1. NiPt₆Ga₂ (space group C2/m): DFT-r2SCAN average Bader volume per Ni atom 10.2 Å3, average Bader volume per Pt atom 16.8 Å3, average Bader volume per Ga atom 10.3 Å3
2. V₁₅Mo (space group Cmmm): DFT-r2SCAN average Bader volume per V atom 13.2 Å3, average Bader volume per Mo atom 19.3 Å3
3. Rh₅Cu (space group Cm): DFT-r2SCAN average Bader volume per Rh atom 14.1 Å3, average Bader volume per Cu atom 10.7 Å3
4. CaMnP₂O₇ (space group P2₁/c): r2SCAN+U average Bader volume per Ca atom 12.4 Å3, average Bader volume per Mn atom 10.9 Å3, average Bader volume per P atom 2.8 Å3, average Bader volume per O atom 15.4 Å3
5. Ca₃Pt₄Si₄ (space group Immm): DFT-r2SCAN average Bader volume per Ca atom 13.2 Å3, average Bader volume per Pt atom 26.7 Å3, average Bader volume per Si atom 16.1 Å3
6. Mg₅Pt (space group Cmcm): DFT-r2SCAN average Bader volume per Mg atom 15.5 Å3, average Bader volume per Pt atom 48.8 Å3
7. Hf₆CuP₂ (space group P6̄2m): DFT-r2SCAN average Bader volume per Hf atom 16.6 Å3, average Bader volume per Cu atom 18.5 Å3, average Bader volume per P atom 22.6 Å3
8. Ru₃IrGa₄ (space group Pmmm): DFT-r2SCAN average Bader volume per Ru atom 16.1 Å3, average Bader volume per Ir atom 18.1 Å3, average Bader volume per Ga atom 10.5 Å3
9. Ca₃Ta₄O₁₂F₂ (space group R3̄m): DFT-r2SCAN average Bader volume per Ca atom 12.2 Å3, average Bader volume per Ta atom 8.9 Å3, average Bader volume per O atom 14.5 Å3, average Bader volume per F atom 16.6 Å3
10. Sr6CdSn(BO3)6 (space group R-3): DFT-r2SCAN average Bader volume per Sr atom 16.5 Å3, average Bader volume per Cd atom 14.5 Å3, average Bader volume per Sn atom 9.7 Å3, average Bader volume per B atom 1.5 Å3, average Bader volume per O atom 14.8 Å3
11. Ca6AuN3Br2 (space group P-3m1): DFT-r2SCAN average Bader volume per Ca atom 13.3 Å3, average Bader volume per Au atom 34.4 Å3, average Bader volume per N atom 21.4 Å3, average Bader volume per Br atom 32.7 Å3
12. LaCu₂Si (space group P6₃/mmc): DFT-r2SCAN average Bader volume per La atom 23.4 Å3, average Bader volume per Cu atom 15.6 Å3, average Bader volume per Si atom 19.7 Å3